Computed values

Cu₂Sn (P4/nmm)
functional: GGA-PBEsol
300 K lattice-scattering resistivity in the basal plane: 5.669 micro-ohm cm
phonon-induced electrical resistivity in the c direction at room temperature: 6.899 micro-ohm cm
electron-phonon coupling constant λ: 0.334
electron mean free path at room temperature: 14.43 nm

ZrTiZnIn (P4mm)
functional: r²SCAN
300 K lattice-scattering resistivity in the basal plane: 39.27 micro-ohm cm
phonon-induced electrical resistivity in the c direction at room temperature: 133.7 micro-ohm cm
electron-phonon coupling constant λ: 0.555
electron mean free path at room temperature: 3.282 nm